formula & theory & remark & electronic dielectric constant & static dielectric constant \\
\hline
melt-quenched amorphous titanium niobium silicon oxide (Nb/(Ti+Nb+Si) = 0.25, Si/(Ti+Nb+Si) = 0.08) & r²SCAN+rVV10 & a learned potential made the glass & 5.09 & 25.3 \\